First-principles data

Q: What does r2SCAN give for YNiP (space group No. 187)?
A: The N(EF) is 0.46 per eV per atom.

Task: estimate the r2SCAN result for NiRu2B2 (space group No. 127).
Answer: N(EF) 0.61 per eV per atom

Task: estimate the r2SCAN result for Sc8Ga2Si (space group C2/m).
Answer: N(EF) 0.65 per eV per atom

Q: What does r2SCAN give for SrNiGe3 (space group No. 107)?
A: The N(EF) is 0.34 per eV per atom.

Q: What does r2SCAN+rVV10 give for neodymium diantimonide (space group No. 64)?
A: The N(EF) is 0.25 per eV per atom.

Task: estimate the r2SCAN result for Mg2NiCuGe2 (space group No. 72).
Answer: N(EF) 0.44 per eV per atom

Q: What does r2SCAN give for Sr2RhPt3Sb4 (space group No. 115)?
A: The N(EF) is 0.57 per eV per atom.

Task: estimate the r2SCAN result for Sr2RhIrIn4 (space group No. 38).
Answer: N(EF) 0.49 per eV per atom

Task: estimate the r2SCAN result for TiV (space group No. 11).
Answer: N(EF) 1.07 per eV per atom

Task: estimate the r2SCAN result for Sc4CoRu2Sn (space group No. 166).
Answer: N(EF) 0.30 per eV per atom

Task: estimate the r2SCAN result for Co3PdPt4 (space group No. 65).
Answer: N(EF) 0.63 per eV per atom

Q: What does r2SCAN give for La2AgAl3Ge4 (space group No. 115)?
A: The N(EF) is 0.31 per eV per atom.